Calculated properties

barium actinium sulfide (Ba2Ac2S5) (No. 64)
functional: r²SCAN+rVV10
energy of formation: -2.53 eV/atom

yttrium cobalt platinum carbide (Y2CoPtC) (No. 123)
functional: DFT-PBEsol
energy of formation: -0.68 eV/atom

Li4Mn3Ti3Sn2O16 (No. 8)
functional: r²SCAN+U
energy of formation: -2.49 eV/atom

SnHg2ZnTe4 (R3m)
functional: PET-MAD-S 1.6 (machine-learned potential)
energy of formation: -0.17 eV/atom

intermetallic WFe2Ni6 (No. 12)
functional: DFT (r2SCAN)
energy of formation: 0.04 eV/atom

Mg2Sn7Te10 (P-3m1)
functional: DFT (r2SCAN)
energy of formation: -0.37 eV/atom

magnesium tungsten nitride (Mg3WN4) (No. 31)
functional: DFT (r2SCAN)
energy of formation: -1.08 eV/atom

LuN (Fm-3m)
functional: HSE06+D3
energy of formation: -2.06 eV/atom
observed: formation enthalpy -72.2 kcal/mol (NaCl type)

MoPtGe (Pnma)
functional: DFT (r2SCAN)
energy of formation: -0.17 eV/atom

calcium gold silicide (Ca5AuSi2) (No. 140)
functional: DFT (r2SCAN)
energy of formation: -0.59 eV/atom

intermetallic La2ZrCo9 (No. 166)
functional: DFT (r2SCAN)
energy of formation: 0.04 eV/atom

BiAlS2 (C2/c)
functional: DFT (r2SCAN)
energy of formation: -0.88 eV/atom

In2Ga4P3As3 (No. 156)
functional: hybrid DFT (HSE06)
remark: doubtful: it includes the strain energy of another functional's geometry
energy of formation: -0.40 eV/atom

intermetallic SrPd2Sn2 (No. 129)
functional: DFT (r2SCAN)
energy of formation: -0.75 eV/atom

In5N2Sb3 (Imm2)
functional: DFT (r2SCAN)
energy of formation: 0.04 eV/atom

intermetallic Ca2Mg3Ir (No. 194)
functional: mBEEF
remark: doubtful: it includes the strain energy of another functional's geometry
energy of formation: -0.19 eV/atom

Eu2H3Cl (No. 164)
functional: DFT (r2SCAN)
energy of formation: -1.22 eV/atom

Sc4Co7Sb4 (P-43m)
functional: DFT (r2SCAN)
energy of formation: -0.45 eV/atom

Be4SeO7 (No. 186)
functional: DFT (r2SCAN)
energy of formation: -2.11 eV/atom

molybdenum sulfide (MoS2) (No. 186)
functional: DFT (LDA)
remark: doubtful: it includes the strain energy of another functional's geometry
energy of formation: -0.82 eV/atom
observed: MoS2 (P63/mmc): formation enthalpy -64.96 kcal/mol

Be2TeSe (No. 115)
functional: r²SCAN+rVV10
energy of formation: -0.67 eV/atom

osmium gallium silicide (Os2Ga5Si) (No. 58)
functional: DFT (r2SCAN)
energy of formation: -0.19 eV/atom

intermetallic Fe4Co3 (No. 166)
functional: DFT (r2SCAN)
energy of formation: -0.17 eV/atom

lutetium scandium hafnium germanide (LuScHf2Ge8) (No. 8)
functional: SevenNet-0 (machine-learned potential)
energy of formation: -0.56 eV/atom

C12H9ClN2O4S (No. 9)
functional: r²SCAN+rVV10
energy of formation: -0.16 eV/atom

Sr0.5Y0.5PtSn (Pnma), random alloy
functional: DFT (r2SCAN)
energy of formation: -1.03 eV/atom

thallium manganese actinium bromide (TlMnAcBr6) (No. 163)
functional: r²SCAN+U+rVV10
energy of formation: -1.60 eV/atom

cesium potassium vanadium bromide (Cs3KV2Br9) (No. 12)
functional: r²SCAN+U+rVV10
energy of formation: -1.61 eV/atom

Sc4CoRh3 (P4/mmm)
functional: DFT (r2SCAN)
energy of formation: -0.88 eV/atom

intermetallic Y3Ni4Ga4 (No. 217)
functional: DFT (r2SCAN)
energy of formation: -0.59 eV/atom

sodium nickel oxide (Na2Ni7O14) (No. 2)
functional: r²SCAN+U
energy of formation: -0.98 eV/atom

RbNpO2(CO3) (No. 31)
functional: DFT (r2SCAN)
energy of formation: -2.50 eV/atom